{"formula": "monoclinic SbPO₄", "sg": "P2₁/m, #11", "case": "(001) surface plane, outermost layer Sb, subsurface 2 O", "xc": "r²SCAN+rVV10", "theoretical surface band gap [eV]": 4.32}
{"formula": "RbAgI2O6", "sg": "Pm", "case": "on the lattice of RbKI2O6", "xc": "DFT (PBEsol)", "lowest ω_opt(Γ) (< 0 if imaginary) [cm^-1]": -48.83, "average ε∞": 4.460, "mean long-wavelength refractive index": 2.112}
{"formula": "AgBi2S3F", "sg": "P21/m", "xc": "r²SCAN with spin–orbit coupling", "valence-band spin-splitting energy [meV]": 0.00, "linear spin-splitting coefficient for holes [eV Å]": 0.00, "spin-splitting energy ΔE (CB) [meV]": 0.00, "coefficient α of the linear-in-k spin splitting in the conduction band [eV Å]": 0.00}
{"formula": "triclinic NiCu₂Ba₂F₁₂", "sg": "P-1, #2", "xc": "r²SCAN+U", "shear modulus G [GPa]": 29.0, "elastic modulus (E) [GPa]": 75.1, "Poisson ratio": 0.29, "ρ [g/cm³]": 5.11, "bulk modulus B [GPa]": 59.1, "universal elastic anisotropy index": 0.76}
{"formula": "monoclinic C₉H₁₄ClN₃O₃", "sg": "P2₁, #4", "xc": "r²SCAN+rVV10", "electron effective mass along a [m₀]": 2.7}
{"formula": "tetragonal AlTh₂H₄", "sg": "I4/mcm, #140", "case": "holes", "xc": "HSE06 with spin–orbit coupling", "thermopower at room temperature for a doping level of 1e+18 cm⁻³ [μV/K]": 4, "thermopower at room temperature for a doping level of 1e+19 cm⁻³ [μV/K]": 4, "thermopower at room temperature for a doping level of 1e+20 cm⁻³ [μV/K]": 4, "thermopower at room temperature for a doping level of 1e+21 cm⁻³ [μV/K]": 4}
{"formula": "Ag4GaAl2", "sg": "P3m1", "xc": "r2SCAN meta-GGA", "Ag-4d N(EF) per eV per Ag atom": 0.052, "Ga-4s N(EF) per eV per Ga atom": 0.10, "Ga-4p N(EF) per eV per Ga atom": 0.35, "Al-3p N(EF) per eV per Al atom": 0.26}
{"formula": "trigonal Cu₃PO₄", "sg": "P-3m1, #164", "xc": "HSE06 hybrid DFT", "theoretical smallest direct gap [eV]": 2.39}
{"formula": "tetragonal ZnIr₃Ca₂Ge₄", "sg": "P-4m2, #115", "xc": "r2SCAN meta-GGA", "hyperbolic bandwidth [eV]": 0.00, "⟨ε2^inter⟩ (800–2500 nm)": 44}
{"formula": "monoclinic Ga₂Te₃", "sg": "Cc, #9", "case": "point defect Teᵢ", "xc": "r²SCAN+rVV10 with HSE06 band edges", "remark": "further charges may be stable", "transition level (2+/0) above Ev [eV]": 0.04, "transition level (2+/0) below Ec [eV]": 1.31, "transition level (0/2-) above Ev [eV]": 1.26, "transition level (0/2-) below Ec [eV]": 0.08}
{"formula": "CdGa2Te2Se2", "sg": "C2", "xc": "r²SCAN with spin–orbit coupling", "valence-band spin-splitting energy [meV]": 0.00, "linear spin-splitting coefficient for holes [eV Å]": 0.09, "spin-splitting energy ΔE (CB) [meV]": 0.00, "coefficient α of the linear-in-k spin splitting in the conduction band [eV Å]": 0.22}
{"formula": "orthorhombic IrRhCa₂N₂", "sg": "Pmmm, #47", "xc": "r2SCAN meta-GGA", "average volume of calcium atoms by Bader partitioning [Å³]": 12.5, "average volume of rhodium atoms by Bader partitioning [Å³]": 22.8, "average volume of iridium atoms by Bader partitioning [Å³]": 25.0, "average volume of nitrogen atoms by Bader partitioning [Å³]": 12.5}
{"formula": "monoclinic AlPt₃Fe", "sg": "C2/c, #15", "xc": "r²SCAN with spin–orbit coupling", "magnetic anisotropy energy density [MJ/m³]": 4.41, "MCA energy [meV per magnetic atom]": 2.0, "magnetic anisotropy field HK [T]": 18, "magnetic hardness parameter κ": 3.77, "theoretical maximum energy product [kJ/m³]": 78, "spin magnetization [T]": 0.62}
{"formula": "rhombohedral CaSr₄O₅", "sg": "R-3m, #166", "xc": "r2SCAN meta-GGA", "theoretical smallest direct gap [eV]": 3.95}
{"formula": "cubic Sn₃Rh₄Nb₄Sb", "sg": "P-43m, #215", "case": "-1% biaxial strain in the (111) plane", "xc": "DFT (PBEsol)", "lowest ω_opt(Γ) (< 0 if imaginary) [cm^-1]": 77.04}
{"formula": "monoclinic BeMg₂Br₆", "sg": "C2/c, #15", "xc": "r²SCAN+rVV10", "energy separation ΔE to the next valence band [eV]": 0.00}